Simulation summary

orthorhombic CoFe [No. 65] by EAM (force field) => conventional cell volume 45.41 Å³, number of atoms in the cell 4, volume per atom 11.35 Å³